Simulation summary

Formula, Symmetry, Theory, Result
CsIrTe2, P63/mmc, r2SCAN, volume of the unit cell 247.5 Å³; number of formula units Z 2
Pd2Co3In3 intermetallic, #189, MACE-MPA-0 (machine-learned potential), volume of the unit cell 136.6 Å³; number of atoms in the cell 8
hafnium zirconium titanium oxide Hf2ZrTiO8, #12, MACE-MPA-0 (machine-learned potential), unit cell volume 296.4 Å³; number of atoms in the cell 24
potassium silver cobalt fluoride K2AgCoF6, #225, PBE, unit-cell volume 638.4 Å³; number of formula units Z 4
hafnium(IV) telluride (HfTe2), #164, PBE+D3(BJ), unit cell volume 85.62 Å³; number of atoms in the cell 3
TaPdAg, I4mm, HSE06, cell volume V 97.91 Å³; number of formula units Z 2
cesium silver oxide CsAgO2, #47, N12, unit cell volume 78.96 Å³; number of atoms in the cell 4
Ge2Sb4Se3Te5, #160, rev-vdW-DF2, cell volume (hexagonal axes) 1223 Å³; number of formula units Z 3
IrZn15 intermetallic, #187, revTPSS, unit cell volume (Z = 1) 217.1 Å³
Li2CdGeSe3Te, #8, PET-OMat-S (machine-learned potential), unit cell volume 428.5 Å³; number of atoms in the cell 16
KAlSiS4, #82, HSE06, unit cell volume (Z = 2) 369.3 Å³
MgZr3, Cmcm, GAM, cell volume 370.0 Å³; number of atoms in the cell 16
LuNi2Pb intermetallic, #225, r2SCAN, unit cell volume 267.5 Å³; number of atoms in the cell 16
Cl4O3, P1, r2SCAN+D4, cell volume 177.7 Å³; number of atoms in the cell 7
Pt4CuAl7 intermetallic, #215, r2SCAN, conventional cell volume 203.4 Å³; number of atoms in the cell 12
epsilon-trinickel nitride, -, HSE06, unit-cell volume 76.51 Å³; number of atoms in the cell 8
VSn2Se6, C2/m, rev-vdW-DF2, unit cell volume (Z = 2) 433.1 Å³
potassium neptunium hafnium oxide K2NpHfO6, #225, r2SCAN, unit-cell volume 573.6 Å³; number of atoms in the cell 40
SiGeO4, #65, SCAN, volume of the unit cell (12 atoms) 102.9 Å³; volume per atom 8.573 Å³
Li2CdGeSe2Te2, #39, r2SCAN, volume of the unit cell 901.2 Å³; number of atoms in the cell 32
SiGe, #69, HSE06, cell volume (16 atoms) 361.3 Å³
YHfTiRh3, I4/mmm, SevenNet-0 (machine-learned potential), conventional cell volume (Z = 4) 426.5 Å³
gallium aluminum antimonide Ga4Al5Sb9, #119, r2SCAN+rVV10, volume of the conventional unit cell 1039 Å³; number of formula units Z 2; volume per atom 28.87 Å³
Ti3Ni4Ge2Si2, #71, r2SCAN, cell volume V (Z = 2) 290.4 Å³
BaIr2BP, #107, LDA, volume of the conventional unit cell 178.5 Å³; number of atoms in the cell 10
OsSb2Te, #2, r2SCAN+rVV10, volume of the unit cell 405.4 Å³; number of atoms in the cell 16
Ca3SF3, #148, r2SCAN, "cell volume V (hexagonal axes, Z = 6) 764.0 Å³; volume per atom 18.19 Å³"
lead germanide PbGe7, #25, PBEsol+D3(BJ), unit-cell volume (Z = 2) 391.2 Å³
thulium iron silicide TmFe2Si2, #139, MACE-MPA-0 (machine-learned potential), unit cell volume 147.3 Å³; number of atoms in the cell 10
Ba2Hf2O5S, #47, PET-OMat-S (machine-learned potential), unit cell volume 167.0 Å³; number of formula units Z 1; volume per atom 16.70 Å³
sodium lithium arsenide Na6Li3As, #59, PBE, unit cell volume (Z = 2) 567.8 Å³; volume per atom 28.39 Å³
Ta2NbOs3Rh6, C2/m, PET-OMAD-S (machine-learned potential), unit cell volume (Z = 2) 343.9 Å³; volume per atom 14.33 Å³